DFT results

r2SCAN meta-GGA predicts that Gd2Co3Ga9 [Cmcm] has an occupation n_5d per Gd atom of 2.5, a centroid of the occupied Gd 5d PDOS (E_F = 0) of -2.77 eV, an occupation n_4f per Gd atom of 7.0, a centroid of the occupied Gd 4f PDOS (E_F = 0) of -5.04 eV, an occupation n_3d per Co atom of 8.0 and a centroid of the occupied Co 3d PDOS (E_F = 0) of -1.44 eV.
r2SCAN meta-GGA predicts that Hf3NiGe3 [C2/m] has an occupation n_5d per Hf atom of 3.2, a centroid of the occupied Hf 5d PDOS (E_F = 0) of -2.68 eV, an occupation n_3d per Ni atom of 8.9, a centroid of the occupied Ni 3d PDOS (E_F = 0) of -2.53 eV, an occupation n_4s per Ge atom of 1.3 and a centroid of the occupied Ge 4s PDOS (E_F = 0) of -9.76 eV.
r2SCAN+rVV10 predicts that CsRbPbSe₂ [C2/m, #12] has an occupation n_6p per Pb atom of 2.0, an occupation n_4p per Se atom of 4.9 and a centre of gravity of the occupied Se 4p states with respect to the top of the valence band of -1.19 eV.
r2SCAN meta-GGA predicts that Sc₄SnO [C2/c, #15] has an occupation n_2p per O atom of 4.9 and a centroid of the occupied O 2p PDOS (E_F = 0) of -6.44 eV.
r2SCAN meta-GGA predicts that Nb₂Ge [I4/mmm, #139] has an occupation n_4d per Nb atom of 4.3, a centroid of the occupied Nb 4d PDOS (E_F = 0) of -2.54 eV, an occupation n_4s per Ge atom of 1.2, a centroid of the occupied Ge 4s PDOS (E_F = 0) of -9.73 eV, an occupation n_4p per Ge atom of 2.9 and a centroid of the occupied Ge 4p PDOS (E_F = 0) of -3.70 eV.
r2SCAN meta-GGA predicts that Y6InS4 [Cmcm] has an occupation n_4d per Y atom of 2.1, a centroid of the occupied Y 4d PDOS (E_F = 0) of -3.02 eV, an occupation n_5s per In atom of 1.2, a centroid of the occupied In 5s PDOS (E_F = 0) of -5.65 eV, an occupation n_5p per In atom of 2.6 and a centroid of the occupied In 5p PDOS (E_F = 0) of -1.65 eV.
r2SCAN meta-GGA gives Mg₅ZnO₆ [C2/m, #12] an occupation n_3d per Zn atom of 9.9, a centre of gravity of the occupied Zn 3d states with respect to the top of the valence band of -4.39 eV, an occupation n_2p per O atom of 5.5 and a centre of gravity of the occupied O 2p states with respect to the top of the valence band of -2.28 eV.
r2SCAN meta-GGA predicts that SrPdPtAl₂ [P4/nmm, #129] has an occupation n_4d per Pd atom of 9.4, a centroid of the occupied Pd 4d PDOS (E_F = 0) of -3.61 eV, an occupation n_5d per Pt atom of 9.2, a centroid of the occupied Pt 5d PDOS (E_F = 0) of -3.74 eV, an occupation n_3p per Al atom of 2.2 and a centroid of the occupied Al 3p PDOS (E_F = 0) of -3.03 eV.
r2SCAN meta-GGA predicts that Ca₈ZnSn₂ [C2/m, #12] has an occupation n_3d per Zn atom of 10, a centroid of the occupied Zn 3d PDOS (E_F = 0) of -7.10 eV, an occupation n_5s per Sn atom of 1.7, a centroid of the occupied Sn 5s PDOS (E_F = 0) of -7.45 eV, an occupation n_5p per Sn atom of 4.5 and a centroid of the occupied Sn 5p PDOS (E_F = 0) of -2.00 eV.
r2SCAN meta-GGA predicts that BaSi(BO₃)₂ [R3̄, #148] has an occupation n_5p per Ba atom of 5.9, a centre of gravity of the occupied Ba 5p states with respect to the top of the valence band of -10.34 eV, an occupation n_3p per Si atom of 1.0, a centre of gravity of the occupied Si 3p states with respect to the top of the valence band of -6.23 eV, an occupation n_2p per B atom of 1.1 and a centre of gravity of the occupied B 2p states with respect to the top of the valence band of -4.82 eV.
r2SCAN meta-GGA gives NbRh5Ge [P4/mmm] an occupation n_4p per Ge atom of 2.8 and a centroid of the occupied Ge 4p PDOS (E_F = 0) of -3.90 eV.
r2SCAN meta-GGA predicts that Ca₃RhCu₃ [C2/m, #12] has an occupation n_4d per Rh atom of 8.9, a centroid of the occupied Rh 4d PDOS (E_F = 0) of -1.85 eV, an occupation n_3d per Cu atom of 9.8 and a centroid of the occupied Cu 3d PDOS (E_F = 0) of -2.93 eV.